[r²SCAN+rVV10 shifted to the HSE06 gap] ordered BeBr1.5Cl0.5 in #8: absorption threshold for vertical transitions at α = 1 μm⁻¹ = 7.01 eV, computed onset energy in excess of the band gap Eg = 0.26 eV, absorption threshold for vertical transitions at α = 10 μm⁻¹ = 7.44 eV, linear absorption coefficient (direct transitions, 589 nm) = 0.00 per μm, theoretical maximum power conversion efficiency of a 0.5 μm thick solar cell from direct absorption = 0.0 %
[r²SCAN+rVV10 shifted to the HSE06 gap] BaSr3S4 in P4/mmm: absorption threshold for vertical transitions at α = 1 μm⁻¹ = 3.43 eV, computed onset energy in excess of the band gap Eg = 0.16 eV, absorption threshold for vertical transitions at α = 10 μm⁻¹ = 4.04 eV, linear absorption coefficient (direct transitions, 589 nm) = 0.00 per μm, theoretical maximum power conversion efficiency of a 0.5 μm thick solar cell from direct absorption = 1.7 %
[r²SCAN shifted to the HSE06 gap] ZnMoO4 in #14: absorption threshold for vertical transitions at α = 1 μm⁻¹ = 5.07 eV, computed onset energy in excess of the band gap Eg = 0.22 eV, absorption threshold for vertical transitions at α = 10 μm⁻¹ = 5.31 eV, linear absorption coefficient (direct transitions, 589 nm) = 0.00 per μm, theoretical maximum power conversion efficiency of a 0.5 μm thick solar cell from direct absorption = 0.0 %
[r²SCAN shifted to the HSE06 gap] CsRhMo2O8 in #12: absorption threshold for vertical transitions at α = 1 μm⁻¹ = 3.17 eV, computed onset energy in excess of the band gap Eg = 0.15 eV, absorption threshold for vertical transitions at α = 10 μm⁻¹ = 3.78 eV, linear absorption coefficient (direct transitions, 589 nm) = 0.00 per μm, theoretical maximum power conversion efficiency of a 0.5 μm thick solar cell from direct absorption = 2.8 %
[r²SCAN shifted to the HSE06 gap] Na3ZrF7 in #8: absorption threshold for vertical transitions at α = 1 μm⁻¹ = 8.78 eV, computed onset energy in excess of the band gap Eg = 0.19 eV, absorption threshold for vertical transitions at α = 10 μm⁻¹ = 9.27 eV, linear absorption coefficient (direct transitions, 589 nm) = 0.00 per μm, theoretical maximum power conversion efficiency of a 0.5 μm thick solar cell from direct absorption = 0.0 %
[r²SCAN shifted to the HSE06 gap + spin-orbit coupling] anglesite (PbSO4): absorption threshold for vertical transitions at α = 1 μm⁻¹ = 5.33 eV, computed onset energy in excess of the band gap Eg = 0.29 eV, absorption threshold for vertical transitions at α = 10 μm⁻¹ = 5.57 eV, linear absorption coefficient (direct transitions, 589 nm) = 0.00 per μm, theoretical maximum power conversion efficiency of a 0.5 μm thick solar cell from direct absorption = 0.0 %
[r²SCAN+rVV10 shifted to the HSE06 gap] FrTl5Cl6 in C2/m: absorption threshold for vertical transitions at α = 1 μm⁻¹ = 3.80 eV, computed onset energy in excess of the band gap Eg = 0.12 eV, absorption threshold for vertical transitions at α = 10 μm⁻¹ = 4.37 eV, linear absorption coefficient (direct transitions, 589 nm) = 0.00 per μm, theoretical maximum power conversion efficiency of a 0.5 μm thick solar cell from direct absorption = 0.3 %
[r²SCAN shifted to the HSE06 gap] LiYF4 in #88: absorption threshold for vertical transitions at α = 1 μm⁻¹ = 10.36 eV, computed onset energy in excess of the band gap Eg = 0.02 eV, absorption threshold for vertical transitions at α = 10 μm⁻¹ = 10.41 eV, linear absorption coefficient (direct transitions, 589 nm) = 0.00 per μm, theoretical maximum power conversion efficiency of a 0.5 μm thick solar cell from direct absorption = 0.0 %
[r²SCAN shifted to the HSE06 gap] CuGeF6 in #14: absorption threshold for vertical transitions at α = 1 μm⁻¹ = 4.71 eV, computed onset energy in excess of the band gap Eg = 0.10 eV, absorption threshold for vertical transitions at α = 10 μm⁻¹ = 4.79 eV, linear absorption coefficient (direct transitions, 589 nm) = 0.00 per μm, theoretical maximum power conversion efficiency of a 0.5 μm thick solar cell from direct absorption = 0.0 %
[r²SCAN+rVV10 shifted to the HSE06 gap] C8H2Ag5N5O9 in #2: absorption threshold for vertical transitions at α = 1 μm⁻¹ = 2.96 eV, computed onset energy in excess of the band gap Eg = 0.18 eV, absorption threshold for vertical transitions at α = 10 μm⁻¹ = 3.17 eV, linear absorption coefficient (direct transitions, 589 nm) = 0.00 per μm, theoretical maximum power conversion efficiency of a 0.5 μm thick solar cell from direct absorption = 4.8 %
[r²SCAN+rVV10 shifted to the HSE06 gap] NaZnPSe4 in I-4: absorption threshold for vertical transitions at α = 1 μm⁻¹ = 3.18 eV, computed onset energy in excess of the band gap Eg = 0.23 eV, absorption threshold for vertical transitions at α = 10 μm⁻¹ = 3.53 eV, linear absorption coefficient (direct transitions, 589 nm) = 0.00 per μm, theoretical maximum power conversion efficiency of a 0.5 μm thick solar cell from direct absorption = 2.8 %
[r²SCAN+rVV10 shifted to the HSE06 gap] MnAu2(CN)8·8H2O in P-1: absorption threshold for vertical transitions at α = 1 μm⁻¹ = 3.70 eV, computed onset energy in excess of the band gap Eg = 0.12 eV, absorption threshold for vertical transitions at α = 10 μm⁻¹ = 3.95 eV, linear absorption coefficient (direct transitions, 589 nm) = 0.00 per μm, theoretical maximum power conversion efficiency of a 0.5 μm thick solar cell from direct absorption = 0.7 %
[r²SCAN+rVV10 shifted to the HSE06 gap] Rb2TlYCl6 in #14: absorption threshold for vertical transitions at α = 1 μm⁻¹ = 5.38 eV, computed onset energy in excess of the band gap Eg = 0.10 eV, absorption threshold for vertical transitions at α = 10 μm⁻¹ = 5.51 eV, linear absorption coefficient (direct transitions, 589 nm) = 0.00 per μm, theoretical maximum power conversion efficiency of a 0.5 μm thick solar cell from direct absorption = 0.0 %
[r²SCAN shifted to the HSE06 gap] orthorhombic perovskite AgNbO3 in #57: absorption threshold for vertical transitions at α = 1 μm⁻¹ = 3.25 eV, computed onset energy in excess of the band gap Eg = 0.09 eV, absorption threshold for vertical transitions at α = 10 μm⁻¹ = 3.79 eV, linear absorption coefficient (direct transitions, 589 nm) = 0.00 per μm, theoretical maximum power conversion efficiency of a 0.5 μm thick solar cell from direct absorption = 2.5 %
[r²SCAN+rVV10 shifted to the HSE06 gap] C8H10N4 in P21/c: absorption threshold for vertical transitions at α = 1 μm⁻¹ = 3.98 eV, computed onset energy in excess of the band gap Eg = 0.09 eV, absorption threshold for vertical transitions at α = 10 μm⁻¹ = 4.02 eV, linear absorption coefficient (direct transitions, 589 nm) = 0.00 per μm, theoretical maximum power conversion efficiency of a 0.5 μm thick solar cell from direct absorption = 0.0 %
[r²SCAN+U shifted to the HSE06 gap] argentojarosite (AgFe3(SO4)2(OH)6): absorption threshold for vertical transitions at α = 1 μm⁻¹ = 3.57 eV, computed onset energy in excess of the band gap Eg = 0.06 eV, absorption threshold for vertical transitions at α = 10 μm⁻¹ = 3.68 eV, linear absorption coefficient (direct transitions, 589 nm) = 0.00 per μm, theoretical maximum power conversion efficiency of a 0.5 μm thick solar cell from direct absorption = 1.0 %
[r²SCAN+U shifted to the HSE06 gap] orthorhombic perovskite YCoO3: absorption threshold for vertical transitions at α = 1 μm⁻¹ = 3.27 eV, computed onset energy in excess of the band gap Eg = 0.10 eV, absorption threshold for vertical transitions at α = 10 μm⁻¹ = 3.48 eV, linear absorption coefficient (direct transitions, 589 nm) = 0.00 per μm, theoretical maximum power conversion efficiency of a 0.5 μm thick solar cell from direct absorption = 2.5 %
[r²SCAN+rVV10 shifted to the HSE06 gap] C8H14N4O4 in #2: absorption threshold for vertical transitions at α = 1 μm⁻¹ = 3.97 eV, computed onset energy in excess of the band gap Eg = 0.06 eV, absorption threshold for vertical transitions at α = 10 μm⁻¹ = 4.23 eV, linear absorption coefficient (direct transitions, 589 nm) = 0.00 per μm, theoretical maximum power conversion efficiency of a 0.5 μm thick solar cell from direct absorption = 0.0 %
[r²SCAN+rVV10 shifted to the HSE06 gap] RbLiTcCl6 in #163: absorption threshold for vertical transitions at α = 1 μm⁻¹ = 3.41 eV, computed onset energy in excess of the band gap Eg = 0.10 eV, absorption threshold for vertical transitions at α = 10 μm⁻¹ = 4.11 eV, linear absorption coefficient (direct transitions, 589 nm) = 0.00 per μm, theoretical maximum power conversion efficiency of a 0.5 μm thick solar cell from direct absorption = 1.3 %
[r²SCAN+U shifted to the HSE06 gap] NH4VBP2O8(OH) in #14: absorption threshold for vertical transitions at α = 1 μm⁻¹ = 5.27 eV, computed onset energy in excess of the band gap Eg = 1.84 eV, absorption threshold for vertical transitions at α = 10 μm⁻¹ = 5.65 eV, linear absorption coefficient (direct transitions, 589 nm) = 0.00 per μm, theoretical maximum power conversion efficiency of a 0.5 μm thick solar cell from direct absorption = 0.2 %
[r²SCAN+U shifted to the HSE06 gap] CoP4O11 in #14: absorption threshold for vertical transitions at α = 1 μm⁻¹ = 6.66 eV, computed onset energy in excess of the band gap Eg = 1.71 eV, absorption threshold for vertical transitions at α = 10 μm⁻¹ = 8.16 eV, linear absorption coefficient (direct transitions, 589 nm) = 0.00 per μm, theoretical maximum power conversion efficiency of a 0.5 μm thick solar cell from direct absorption = 0.0 %
[r²SCAN+U shifted to the HSE06 gap] Ca2NiCoSi4O12 in #5: absorption threshold for vertical transitions at α = 1 μm⁻¹ = 5.24 eV, computed onset energy in excess of the band gap Eg = 0.38 eV, absorption threshold for vertical transitions at α = 10 μm⁻¹ = 6.98 eV, linear absorption coefficient (direct transitions, 589 nm) = 0.00 per μm, theoretical maximum power conversion efficiency of a 0.5 μm thick solar cell from direct absorption = 0.0 %
[r²SCAN shifted to the HSE06 gap] ordered Rb0.5Na0.5F in #129: absorption threshold for vertical transitions at α = 1 μm⁻¹ = 7.82 eV, computed onset energy in excess of the band gap Eg = 0.07 eV, absorption threshold for vertical transitions at α = 10 μm⁻¹ = 8.58 eV, linear absorption coefficient (direct transitions, 589 nm) = 0.00 per μm, theoretical maximum power conversion efficiency of a 0.5 μm thick solar cell from direct absorption = 0.0 %
[r²SCAN+rVV10 shifted to the HSE06 gap] LaCeO2I2 in #99: absorption threshold for vertical transitions at α = 1 μm⁻¹ = 3.88 eV, computed onset energy in excess of the band gap Eg = 0.37 eV, absorption threshold for vertical transitions at α = 10 μm⁻¹ = 6.88 eV, linear absorption coefficient (direct transitions, 589 nm) = 0.00 per μm, theoretical maximum power conversion efficiency of a 0.5 μm thick solar cell from direct absorption = 0.2 %